Calculated properties

Calculations on C<sub>12</sub>H<sub>13</sub>N<sub>2</sub>O<sub>8</sub>V in #2 with DFT-HSE06 yield a theoretical band gap of 4.40 eV.